Simulation summary

trigonal GeAs4Te7 (No. 164), negative charge carriers (e⁻) by r2SCAN with spin–orbit coupling (remark: The undoped crystal's own electrons and holes change the coefficient by 10 μV/K or more up to 10¹⁸ per cm³ at 300 K, up to 10¹⁹ at 600 K and up to 10²⁰ at 900 K, and the second set's often at heavier doping and lower temperature too. Those values, of which some even have their sign reversed, hang on the gap, and on giving electrons and holes the same relaxation time. r2SCAN usually makes a gap too narrow) => thermopower S with 1e+20 carriers/cm³ at 600 K -173 μV/K